First-principles data

We ran GGA-PBEsol on TaRh2Ni (P4/mmm) and found that its cell volume V (4 atoms) is 54.09 Å³ and its volume per atom is 13.52 Å³. When CoZrLiSi (P42/mmc) is calculated with r2SCAN meta-GGA, the cell volume V (Z = 2) is 107.7 Å³. When Ti4CO2 (R-3m) is calculated with r2SCAN+rVV10, the volume of the unit cell (hexagonal axes) is 228.1 Å³, the number of formula units Z is 3 and the volume per atom is 10.86 Å³. We ran GGA-PBEsol on Ag10TiHf (I4/mmm) and found that its unit cell volume is 406.4 Å³ and its number of atoms in the cell is 24.